DFT results

tetragonal Ba4As2Br (I-42d) was studied in r²SCAN+rVV10, where its total magnetic moment per atom equals 0.13 μB per atom.